First-principles data

[PBEsol] HfNi2B2 in Fmmm: volume = 10.0 Å³ per atom